Simulation summary

Al6AsN5 (space group Cm); r²SCAN; ΔHf: -1.26 eV atom⁻¹